When cubic V₃PdN [Pm3̄m] is calculated with PET-MAD-S 1.6 (machine-learned potential), the cell volume (Z = 1) is 60.28 Å³.

We ran HSE06 on Sr3BaO4 [Pm-3m] and found that its volume of the unit cell is 145.8 Å³ and its number of formula units Z is 1.

When TiMo2W3PtAl [P1] is calculated with r²SCAN+SOC, the cell volume V (8 atoms) is 123.9 Å³ and the volume per atom is 15.48 Å³.

When orthorhombic MgHf₂In₃ [Cmmm] is calculated with r2SCAN, the unit-cell volume is 255.8 Å³ and the number of atoms in the cell is 12.

When monoclinic PdAl₃ [P2₁/m] is calculated with OFR2, the volume of the unit cell is 122.0 Å³ and the number of atoms in the cell is 8.

When CuPt-ordered In₂AsSb [R3m] is calculated with PBE, the unit-cell volume (hexagonal axes) is 396.3 Å³, the number of formula units Z is 3 and the volume per atom is 33.02 Å³.

We ran r2SCAN on L21 Pd₂ZrSn and found that its unit cell volume is 286.9 Å³ and its number of atoms in the cell is 16.

When trigonal Cd₂ZnTe₃ [P3m1] is calculated with LDA, the unit cell volume is 188.6 Å³ and the number of formula units Z is 1.

When GeSi7 [C2/m] is calculated with Tersoff (force field), the cell volume V (32 atoms) is 650.7 Å³.

When GaAlN2 [Pna21] is calculated with PBE, the unit cell volume is 179.0 Å³, the number of atoms in the cell is 16 and the volume per atom is 11.19 Å³.

We ran r2SCAN on MgZn5Se6 [Pmm2] and found that its cell volume is 279.6 Å³ and its number of formula units Z is 1.

When hexagonal TaNbAl₆ [P6̄m2] is calculated with PET-MAD-S 1.6 (machine-learned potential), the cell volume V is 125.7 Å³, the number of atoms in the cell is 8 and the volume per atom is 15.71 Å³.

We ran GFN1-xTB (tight binding) on hexagonal-diamond Ge [P63/mmc] and found that its cell volume V is 97.39 Å³, its number of atoms in the cell is 4 and its volume per atom is 24.35 Å³.

We ran B3LYP on half-Heusler YNiSb and found that its unit cell volume (Z = 4) is 263.4 Å³.

We ran r2SCAN on orthorhombic Hf₃B₃C [Cmcm] and found that its unit-cell volume is 323.7 Å³ and its number of atoms in the cell is 28.

We ran r2SCAN on Ba3Al3N5 [P-1] and found that its volume of the conventional unit cell (22 atoms) is 356.4 Å³ and its volume per atom is 16.20 Å³.

When ZrAuGa2 [P4/mmm] is calculated with optB88-vdW, the volume of the conventional unit cell is 72.08 Å³ and the number of atoms in the cell is 4.

We ran r2SCAN on orthorhombic LiCeCo [Pnma] and found that its unit cell volume is 219.0 Å³ and its number of atoms in the cell is 12.

When TaNb2WMo4 [P2/m] is calculated with HSE06, the cell volume V is 130.0 Å³, the number of atoms in the cell is 8 and the volume per atom is 16.25 Å³.

We ran HSE06 on rhombohedral Mg₂Sn₃ [R3̄m] and found that its cell volume (hexagonal axes, 15 atoms) is 369.7 Å³.

When PtNiAl2 [P21] is calculated with MACE-MPA-0 (machine-learned potential), the unit-cell volume is 109.1 Å³, the number of atoms in the cell is 8 and the volume per atom is 13.64 Å³.

When monoclinic Fe₃Sn₆Ge [C2/m] is calculated with r2SCAN, the cell volume V (Z = 4) is 819.2 Å³.

When trigonal AgInSn [P3m1] is calculated with PBEsol, the unit cell volume is 67.63 Å³, the number of atoms in the cell is 3 and the volume per atom is 22.54 Å³.

We ran LDA on BaCdBiH [P3m1] and found that its unit cell volume is 100.1 Å³ and its number of formula units Z is 1.